| crystal | space group | case | method | remark | result |
|---|---|---|---|---|---|
| monoclinic HfTi4Ir | C2/m, monoclinic | - | r²SCAN | - | resistivity × MFP, worst axis 24.2 ×10⁻¹⁶ Ω m² |
| AlN | - | complex of a Be substitutional on Al and a Hf substitutional on Al | PBE0 | - | Eb (Be_Al^{0} + Hf_Al^{+} ⇌ (Be_Al–Hf_Al)^{+}, > 0 is attractive) 0.19 eV; Eb (Be_Al^{-} + Hf_Al^{+} ⇌ (Be_Al–Hf_Al)^{0}, > 0 is attractive) 0.74 eV; Eb (Be_Al^{-} + Hf_Al^{0} ⇌ (Be_Al–Hf_Al)^{-}, > 0 is attractive) 0.30 eV |
| film of GeS(100) (Pnma) on Ba2ZnAs2(010) (Ibam) | - | - | r2SCAN+rVV10 with HSE06 band edges | - | VBM of the film relative to the substrate -0.73 eV; CBM of the film relative to the substrate -0.16 eV |
| monoclinic CaAc2B10O19 | C2, monoclinic | - | r²SCAN | - | energy above the convex hull 0.0 meV per atom; cohesive energy per atom 6.85 eV per atom; mass density 4.39 g/cc; ΔHf (incl. SOC) -2.940 eV per atom |
| tetragonal BaIn2Ga2 | I4/mmm, tetragonal | - | r²SCAN | - | magnitude of CQ(Ga) 22.2 MHz; highest ν_NQR(Ga) 11.1 MHz |
| cubic Ba2ScSbO6 | Fm-3m, cubic | - | r²SCAN | - | stiffness coefficient c11 280 GPa; stiffness coefficient c12 90.5 GPa; stiffness coefficient c44 105 GPa |
| Ni3Te2Se4 | C2/m | - | r²SCAN | - | resistivity × MFP, worst axis 71.8 ×10⁻¹⁶ Ω m² |
| cubic Ag3TaS4 | P-43m, cubic | Ti substitutional on Ta | r2SCAN+rVV10 with HSE06 band edges | further charges may be stable | number of unpaired electrons in the 0 charge state 1; number of unpaired electrons in the -1 charge state 0.00 |
| tetragonal Sc4NbGa3 | I4/mcm, tetragonal | - | r²SCAN | - | magnitude of CQ(Nb) 104 MHz; highest ν_NQR(Nb) 17.3 MHz |
| defect chalcopyrite CdAl2S4 | I-4, tetragonal | at 600 K | r²SCAN | - | a-axis phonon thermal conductivity κph 3.1 W m⁻¹ K⁻¹; κ_lat (b axis) 3.1 W m⁻¹ K⁻¹; lattice thermal conductivity along [001] 3.0 W m⁻¹ K⁻¹ |
| orthorhombic Sc5As2P2 | Cmce, orthorhombic | - | r²SCAN | - | stiffness coefficient c44 50.1 GPa; stiffness coefficient c55 60.2 GPa; stiffness coefficient c66 30.0 GPa |
| orthorhombic Ba2Au2In | Immm, orthorhombic | - | PET-MAD-S 1.6 (machine-learned potential) | - | E_f -0.74 eV per atom |
| monoclinic ZrO2 | P21/c | Ca on Zr's site next to Mg on Zr's site | PBE0 | - | Eb (Ca_Zr^{2-} + Mg_Zr^{2-} ⇌ (Ca_Zr–Mg_Zr)^{4-}, > 0 is attractive) -0.57 eV |
| tetragonal Pd2PtCu5 | I4/mmm, tetragonal | - | r²SCAN | - | atomic volume 12.9 Å³ per atom |
| monoclinic Ni5Zn | C2/m, monoclinic | - | r²SCAN | - | E_f -0.06 eV per atom |
| tetragonal SrCaMnTiO6 | P4mm, tetragonal | - | r2SCAN+U | - | E_f -2.96 eV per atom |
| tetragonal NbAu8 | I4/mmm, tetragonal | - | r²SCAN | - | volume-specific absorption cross-section σ_abs/V of a small sphere in H₂O (400–700 nm) 20 μm²/μm³; volume-specific absorption cross-section σ_abs/V of a small sphere in H₂O (700–1350 nm) 3.9 μm²/μm³ |
| tetragonal KEuAg2Te4 | P4mm, tetragonal | - | r2SCAN+rVV10 | - | atomic volume 28.8 Å³ per atom |
| tetragonal MgSn2GeO4 | I4mm, tetragonal | - | MVS | - | electron effective mass m* 0.73 m_e |
| cubic Y3Au3Sb4 | I-43d, cubic | (211) face, Au termination above Sb, from the bulk band edges | HSE | - | surface EA 4.35 eV |
| monoclinic SrCoAs2O7 | P2_1/c, monoclinic | - | r2SCAN+U | - | E_f -1.92 eV per atom |
| hexagonal ZrNiSn | P6_3mc, hexagonal | - | r²SCAN | - | zirconium 4d occupation number per atom 3.1; occupied Zr 4d band center relative to the Fermi level -2.52 eV; nickel 3d occupation number per atom 8.9; occupied Ni 3d band center relative to the Fermi level -2.30 eV; tin 5s occupation number per atom 1.3; occupied Sn 5s band center relative to the Fermi level -8.39 eV |
| cubic Sc6Mg2ON | Fm-3m, cubic | - | r²SCAN | - | scandium 3d occupation number per atom 1.9; occupied Sc 3d band center relative to the Fermi level -1.41 eV; oxygen 2p occupation number per atom 5.0; occupied O 2p band center relative to the Fermi level -6.55 eV; nitrogen 2p occupation number per atom 4.3; occupied N 2p band center relative to the Fermi level -4.42 eV |
| tetragonal WGeSi | P4/mmm, tetragonal | - | r²SCAN | - | cell parameter a 3.268 Å; unit-cell edge length c 7.993 Å; mass density 11.07 g/cc; mean nearest-neighbor separation 2.624 Å |